When K6CuSi2O8 [P-1, #2] is calculated with a test of r2SCAN+rVV10's magnetic order (no splitting calculated) (remark: not an altermagnet), the mean altermagnetic splitting in HSE06 is 0.000 eV.